Calculated properties

| Crystal | Symmetry | System | Functional | Surface energy [J/m²] |
|---|---|---|---|---|
| Al6Ga3Co2Sr (10-10) | P6/mmm | spin-unpolarized | DFT (r2SCAN) | 1.29 |